First-principles data

Calculations on SrBi₂S₄ (R3m, No. 160) with r²SCAN+D3(BJ) yield a unit cell volume (hexagonal axes) of 546.1 Å³, a number of atoms in the cell of 21 and a volume per atom of 26.01 Å³.